Calculated properties

crystal  symmetry  functional  remark  result
rubidium thallium iron fluoride Rb$_2$TlFeF$_6$  Fm$\bar{3}$m  PBE+U  -  cell volume V 786.8 Å³; number of atoms in the cell 40
Ag$_2$HgGeS$_4$  I$\bar{4}$  MACE-MPA-0 (machine-learned potential)  -  unit-cell volume (16 atoms) 383.2 Å³
intermetallic Nb$_4$Ru$_5$Ag  C2/m  r2SCAN+rVV10  -  unit cell volume 312.3 Å³; number of atoms in the cell 20
intermetallic ScTaReZn  F$\bar{4}$3m  PBEsol  -  unit cell volume (Z = 4) 260.9 Å³
rutile (titania)  -  MS2  -  unit cell volume (Z = 2) 62.52 Å³; volume per atom 10.42 Å³
Zn3CdIr4Rh4Al4  P-43m  PBEsol  -  unit cell volume 217.6 Å³; number of formula units Z 1
hafnium zirconium sulfide HfZrS$_6$  Pm  r2SCAN+rVV10  -  conventional cell volume (8 atoms) 165.4 Å³; volume per atom 20.68 Å³
CO$_2$ (carbon dioxide)  Fd$\bar{3}$m  SevenNet-l3i5 (machine-learned potential)  -  unit cell volume (24 atoms) 265.7 Å³
intermetallic PdNi$_2$Sn$_4$  C2/m  PBEsol  -  unit cell volume 257.9 Å³; number of atoms in the cell 14; volume per atom 18.42 Å³
Ti$_8$CO  Fm$\bar{3}$m  HSEsol  -  unit cell volume (Z = 4) 565.3 Å³
Zr3C2Si  P63/mmc  WC  -  conventional cell volume 178.8 Å³; number of atoms in the cell 12
VMo4Si10  I4/mmm  PBEsol  -  unit cell volume 393.2 Å³; number of atoms in the cell 30
lead hafnium tin oxide Pb$_3$Hf$_2$SnO$_9$  P3m1  PBEsol  -  cell volume V 211.2 Å³; number of atoms in the cell 15
magnesium indium selenide Mg$_2$In$_2$Se$_5$  P1  r2SCAN+rVV10  -  unit cell volume (Z = 1) 250.0 Å³
LiV$_4$NS$_4$  R$\bar{3}$m  LDA  -  unit cell volume (hexagonal axes) 363.0 Å³; number of atoms in the cell 30; volume per atom 12.10 Å³
In$_8$N$_4$P$_2$SbAs  Cm  PET-OMat-S (machine-learned potential)  -  volume of the conventional unit cell 708.5 Å³; number of atoms in the cell 32; volume per atom 22.14 Å³
barium vanadium fluoride BaVF$_6$  R$\bar{3}$m  GAM  -  unit cell volume (hexagonal axes) 353.7 Å³; number of atoms in the cell 24
manganese gold aluminum carbide Mn$_6$AuAlC$_2$  P4/mmm  r2SCAN  doubtful  cell volume 127.8 Å³; number of formula units Z 1; volume per atom 12.78 Å³
magnesium zinc telluride MgZnTe$_2$  Pmn2$_1$  r2SCAN  -  conventional cell volume 249.1 Å³; number of formula units Z 2
LaCuOSe (lanthanum copper oxyselenide)  P4/nmm  PBE  -  cell volume V 147.0 Å³; number of atoms in the cell 8
Ti3TaZn2  P-3m1  WC  -  cell volume (6 atoms) 93.87 Å³
Rb2S3  Cmc21  PBEsol  -  conventional cell volume 576.3 Å³; number of formula units Z 4
intermetallic Ti$_3$IrPdIn$_3$  P$\bar{6}$  PBEsol  -  unit-cell volume 140.2 Å³; number of formula units Z 1; volume per atom 17.52 Å³
Cs2LiHg3F12  R-3  r2SCAN  -  volume of the conventional unit cell (hexagonal axes) 929.3 Å³; number of formula units Z 3
Hf$_4$CN$_3$  C2/m  r2SCAN  -  unit cell volume (16 atoms) 187.6 Å³
Mg4MnSe2Te3  Imm2  r2SCAN+rVV10  not the ground state  unit cell volume (Z = 2) 598.3 Å³
BaSrYAsO$_6$  F$\bar{4}$3m  PBEsol  -  unit cell volume 529.4 Å³; number of formula units Z 4; volume per atom 13.23 Å³
zirconium titanium nitride ZrTiN$_2$  P4/mmm  PBE  -  conventional cell volume (4 atoms) 44.08 Å³
CaSiN2  I-42d  r2SCAN+rVV10  -  volume of the unit cell 190.1 Å³; number of formula units Z 4
SnSiGe2  P3m1  GFN1-xTB (tight binding)  -  unit cell volume 103.0 Å³; number of formula units Z 1
Li4Sr3CaGa3AlN8  P-1  r2SCAN  -  conventional cell volume 506.0 Å³; number of atoms in the cell 40
CuSiNS  P6$_3$mc  LDA  -  cell volume V 144.3 Å³; number of atoms in the cell 8